| crystal | space group | measured | theory | result |
|---|---|---|---|---|
| GaTeCl | Pnnm, No. 58 | - | r2SCAN + SOC | spin-orbit-induced spin splitting in the valence band 0.00 meV; α (VB spin splitting) 0.00 eV Å; conduction band spin-splitting energy 0.00 meV; spin-splitting coefficient αCB 0.00 eV Å |
| Cs2Se | Fm-3m, No. 225 | Cs2Se (phase not stated): density 4.39 g/cm³ (pycnometric) | HSE06 hybrid DFT | volumetric mass density 3.790 g/cc; mean NN distance 3.661 Å; unit-cell parameter a 8.454 Å; ⟨dNN⟩ (Se site, 8-fold coordination) 3.661 Å |
| PtRuCrMo | Pmmm, No. 47 | - | r2SCAN meta-GGA | shear modulus of elasticity 134 GPa; Young's modulus E 340 GPa; Poisson's ratio 0.26; volumetric mass density 12.9 g/cc; K 239 GPa; AU 0.64 |
| Rh(001) deposited on CdF2(111) | - | - | r2SCAN+rVV10 | equilibrium interfacial distance d0 2.07 Å |